First-principles data

According to HSE06 hybrid DFT, FeRh$_3$Al$_2$ (No. 123) has a unit-cell volume of 79.34 Å³ and a number of formula units Z of 1.
At the r2SCAN meta-GGA level, HfMn$_2$Zn$_3$ (No. 123) shows a unit-cell volume of 92.11 Å³ and a number of formula units Z of 1.
At the r2SCAN meta-GGA level, YCuSi (No. 194) shows a unit-cell volume (6 atoms) of 111.7 Å³.
At the PET-OMAD-S+D3(BJ) (machine-learned potential) level, beta-quartz germania shows a unit-cell volume of 146.2 Å³ and a number of formula units Z of 3.
According to r2SCAN meta-GGA, YScAlN$_3$ (No. 6) has a unit-cell volume (Z = 2) of 139.6 Å³.
According to r2SCAN meta-GGA, TaCr2B4 (Immm) has a unit-cell volume of 122.0 Å³ and a number of atoms in the cell of 14.
According to r2SCAN meta-GGA, NiAs-type RhBi (P63/mmc) has a unit-cell volume (Z = 2) of 84.20 Å³.
According to r2SCAN meta-GGA, NaGaH$_4$ (sodium tetrahydrogallate) (No. 63) has a unit-cell volume (24 atoms) of 311.8 Å³.
At the DFT (PBEsol) level, Mo$_3$WN$_8$ (No. 187) shows a unit-cell volume of 112.0 Å³ and a number of formula units Z of 1.
According to HSEsol, Pb12Ti11TcO35F (Fmm2) has a unit-cell volume (240 atoms) of 2988 Å³.
According to PET-MAD-S 1.6 (machine-learned potential), SnSi$_9$ (No. 119) has a unit-cell volume (20 atoms) of 429.0 Å³.
At the r2SCAN meta-GGA level, Ba$_3$Sb$_2$O$_8$ (No. 166) shows a unit-cell volume (hexagonal axes, Z = 3) of 685.6 Å³.
According to r2SCAN meta-GGA, MgSnP$_{14}$ (No. 62) has a unit-cell volume of 1439 Å³ and a number of atoms in the cell of 64.
At the SevenNet-0 (machine-learned potential) level, CeU3B3C5 (Pmm2) shows a unit-cell volume of 143.7 Å³ and a number of atoms in the cell of 12.
According to DFT-LDA, L10 NiFe (No. 123) has a unit-cell volume (2 atoms) of 20.93 Å³ and a volume per atom of 10.47 Å³.
At the HSE06 hybrid DFT level, TaCrGe (No. 189) shows a unit-cell volume (9 atoms) of 128.8 Å³.